Computed values

When La2 Pd1 Rh1 (P4/mmm, no. 123) is calculated with DFT-PBEsol, the volume of the conventional unit cell (4 atoms) is 91.12 Å³ and the volume per atom is 22.78 Å³.